Within HSE06, interstitial O (Oᵢ) in melt-quenched amorphous O₀.₆₃₆₄La₀.₁₈₁₈Hf₀.₁₈₁₈ (remark: this method failed its lab check; a learned potential made the glass) is found to have a σ of ε(+1/0) − E_VBM over sites of 0.15 eV, a σ of ε(0/-1) − E_VBM over sites of 0.25 eV, a σ of ε(-1/-2) − E_VBM over sites of 0.38 eV and a σ of ε(0/-2) − E_VBM over sites of 0.29 eV.
Within HSE06, interstitial Al (Alᵢ) in melt-quenched amorphous O₀.₆₂₅Al₀.₂₅Hf₀.₁₂₅ (remark: this method failed its lab check; a learned potential made the glass) is found to have a σ of ε(+3/+2) − E_VBM over sites of 0.43 eV, a σ of ε(+2/+1) − E_VBM over sites of 0.44 eV and a σ of ε(+3/+1) − E_VBM over sites of 0.32 eV.
Electrons trapped by the film itself in amorphous Si3N4 was studied in HSE06 (remark: this method failed its lab check in oxides; a learned potential made the glass), where its σ of ε(0/-1) − E_VBM over sites equals 0.23 eV, its σ of ε(-1/-2) − E_VBM over sites equals 0.29 eV and its σ of ε(0/-2) − E_VBM over sites equals 0.24 eV.